Rb3La2ScTe6 [C2/m] / r2SCAN+rVV10 / energy above hull 19 meV/atom / cohesive energy 4.15 eV/atom / density 4.87 g/cm³ / formation energy with spin-orbit coupling -1.629 eV/atom
PdFe2KBr8 [Cm] / r2SCAN+U+rVV10 / energy above hull 96 meV/atom / density 4.11 g/cm³